{"formula": "PtGeSe", "sg": "Pca21", "case": "T = 300 K", "xc": "r2SCAN", "frequency below which phonons contribute 50% of κL [cm-1]": 58, "frequency below which phonons contribute 90% of κL [cm-1]": 106}